Hf3RhO [#63]
functional: r2SCAN
distance to the convex hull: 24 meV per atom
atomization energy per atom: 6.99 eV/atom
DOS at the Fermi level: 0.41 per eV per atom
band-structure Sommerfeld coefficient γ_band: 4.80 mJ/(mol K²)
mass density: 13.39 g/cm3
heat of formation with spin-orbit effects included: -1.512 eV/atom

RhPt4Cu4 [#139]
functional: r2SCAN
distance to the convex hull: 94 meV per atom
atomization energy per atom: 4.93 eV/atom
DOS at the Fermi level: 0.83 per eV per atom
band-structure Sommerfeld coefficient γ_band: 17.55 mJ/(mol K²)
mass density: 15.39 g/cm3
heat of formation with spin-orbit effects included: -0.071 eV/atom

YAgSn2 [#123]
functional: r2SCAN
distance to the convex hull: 65 meV per atom
atomization energy per atom: 3.81 eV/atom
DOS at the Fermi level: 0.41 per eV per atom
band-structure Sommerfeld coefficient γ_band: 3.92 mJ/(mol K²)
mass density: 7.68 g/cm3
heat of formation with spin-orbit effects included: -0.434 eV/atom

Sr2Au15Sb2 [R-3m]
functional: r2SCAN
distance to the convex hull: 39 meV per atom
atomization energy per atom: 3.44 eV/atom
DOS at the Fermi level: 0.30 per eV per atom
band-structure Sommerfeld coefficient γ_band: 13.7 mJ/(mol K²)
mass density: 14.24 g/cm3
heat of formation with spin-orbit effects included: -0.282 eV/atom

Pd3PtAg [#12]
functional: r2SCAN
distance to the convex hull: 52 meV per atom
atomization energy per atom: 4.17 eV/atom
DOS at the Fermi level: 1.09 per eV per atom
band-structure Sommerfeld coefficient γ_band: 12.80 mJ/(mol K²)
mass density: 13.35 g/cm3
heat of formation with spin-orbit effects included: -0.005 eV/atom

Ca5Ge2P6 [Pbam]
functional: r2SCAN
vibrational entropy at 50 K: 23 J/(mol K)
vibrational entropy at 100 K: 103 J/(mol K)
vibrational entropy at 200 K: 259 J/(mol K)
vibrational entropy at 298 K: 372 J/(mol K)
vibrational entropy at 600 K: 588 J/(mol K)
vibrational entropy at 1000 K: 751 J/(mol K)

LaAuO3 [Pbcm]
functional: r2SCAN
vibrational entropy at 50 K: 11.0 J/(mol K)
vibrational entropy at 100 K: 36.0 J/(mol K)
vibrational entropy at 200 K: 82.0 J/(mol K)
vibrational entropy at 298 K: 119.0 J/(mol K)
vibrational entropy at 600 K: 196.5 J/(mol K)
vibrational entropy at 1000 K: 257.5 J/(mol K)

YNiZnSi2 [#119]
functional: PBEsol+DMFT
γ: 2.770 mJ/(mol K²)

SrAuZnGa2 [#119]
functional: r2SCAN
distance to the convex hull: 33 meV per atom
atomization energy per atom: 2.99 eV/atom
DOS at the Fermi level: 0.41 per eV per atom
band-structure Sommerfeld coefficient γ_band: 4.85 mJ/(mol K²)
mass density: 7.81 g/cm3
heat of formation with spin-orbit effects included: -0.521 eV/atom

HfTaAu [P4/nmm]
functional: r2SCAN
distance to the convex hull: 36 meV per atom
atomization energy per atom: 6.27 eV/atom
DOS at the Fermi level: 0.75 per eV per atom
band-structure Sommerfeld coefficient γ_band: 5.28 mJ/(mol K²)
mass density: 16.34 g/cm3
heat of formation with spin-orbit effects included: -0.374 eV/atom

UCo5 [R-3m]
functional: r2SCAN
distance to the convex hull: 35 meV per atom
atomization energy per atom: 4.87 eV/atom
DOS at the Fermi level: 0.85 per eV per atom
band-structure Sommerfeld coefficient γ_band: 11.94 mJ/(mol K²)
mass density: 11.23 g/cm3
heat of formation with spin-orbit effects included: -0.044 eV/atom

glassy Ta2W2Si
functional: r2SCAN
remark: a learned potential made the glass
S_vib(300 K): 4.17 k_B per atom
zero point energy EZP: 32.3 meV per atom